Task: estimate the PBE result for MnFe2Pt9 [P4/mmm].
Answer: cell volume (Z = 1) 180.4 Å³

Q: What does HSE06+D3 give for C13H9BrN2O2Se [P21/c]?
A: The cell volume V (112 atoms) is 1273 Å³.

Q: What does r²SCAN+rVV10 give for Rb2BaBr4 [I-42d]?
A: The unit cell volume is 983.6 Å³ and the number of atoms in the cell is 28.

Q: What does LDA give for CdZn5Te6 [P31m]?
A: The volume of the conventional unit cell is 339.4 Å³ and the number of formula units Z is 1.